Calculated properties

1. Zr₅NbRh₄ in P4/mmm: r²SCAN small-sphere absorption in water over the 400–700 nm range 17 μm²/μm³, small-sphere absorption in water over the 700–1350 nm range 4.4 μm²/μm³
2. Al0.75Ga0.25N in P63mc, random alloy: r²SCAN enthalpy of formation -1.38 eV per atom
3. Ca₃ZrO₅ in C2/m: r²SCAN density 3.66 g cm⁻³, energy relative to the most stable decomposition products 72 meV per atom, cohesive energy (E_coh) 6.27 eV per atom
4. rock-salt MgO(100) on a zinc-blende ZnTe(110) substrate: r2SCAN+rVV10 interfacial work of separation 0.250 J/m^2, shortest nearest-neighbour distance across the interface 3.23 angstrom, dipole potential step across the interface -0.214 eV
5. ErPdP in Pnma, holes: r2SCAN with spin–orbit coupling (remark: The undoped crystal's own electrons and holes change the coefficient by 10 μV/K or more up to 10¹⁹ per cm³ at 300 K, up to 10²⁰ at 600 K and up to 10²⁰ at 900 K, and the second set's often at heavier doping and lower temperature too. Those values, of which some even have their sign reversed, hang on the overlap, and on giving electrons and holes the same relaxation time. r2SCAN can close a real gap. In the DFT code and without spin-orbit coupling, HSE06 gives these bands no gap) peak relaxation-time-normalized power factor at 300 K 4.9 ×10¹⁰ W/(m K² s), peak relaxation-time-normalized power factor at 600 K 5.7 ×10¹⁰ W/(m K² s), peak relaxation-time-normalized power factor at 900 K 7.6 ×10¹⁰ W/(m K² s)
6. CaAlO(BO3) in Ccc2: Boltzmann equation in the hybrid HSE06 fractional contribution of the wave-like channel to κph at T = 300 K (BTE, HSE06 force constants) 12.77 %, lattice thermal conductivity anisotropy ratio κ_max/κ_min at 300 K (BTE, HSE06) 1.54, smallest eigenvalue of κ_lat (HSE06, phonon BTE, T = 300 K) 2.97 W/(m·K), avg. phonon linewidth/frequency (300 K, BTE, HSE06) 2.11 %, κl,avg (HSE06, T = 300 K) 3.75 W/(m·K)
7. LiLuO₂ in I4₁/amd: HSE net spin moment 0.00 μB per atom
8. melt-quenched amorphous ZnO–SnO₂–Ga₂O₃ (55.5 mol% ZnO, 39.8 mol% SnO₂, 4.7 mol% Ga₂O₃): r2SCAN+rVV10 (remark: a learned potential made the glass) optical dielectric constant 4.17, zero-frequency dielectric constant 15.1
9. InSbSeTe₂ in C2/m, +3% uniaxial strain along [010]: rVV10 E_strain 3.951 meV per atom, applied uniaxial stress (σ > 0 for tension) 1.317 GPa
10. Mn₂Fe₇ in P-3m1: PBEsol+DMFT at 600 K with a fixed double counting spectral weight on magnetic ions normalised to the total at the poorer edge of the DMFT energy gap, assigned 0 if there is no gap or a broad band sets it 0.00 %, average long-lived magnetic moment of the Mn atoms from DMFT 3.08 Bohr magnetons
11. P6/mmm BaAg5(11-21) on I4/mcm Ta5Si3(101): r2SCAN+rVV10 interfacial work of separation 2.50 J/m^2, shortest nearest-neighbour distance across the interface 2.53 angstrom, ΔΦ (film relative to the substrate) -0.92 eV
12. Heusler Rh₂MnAl: r²SCAN mean Rh on-site force constant 176 N/m, mean Mn on-site force constant 175 N/m, mean Al on-site force constant 133 N/m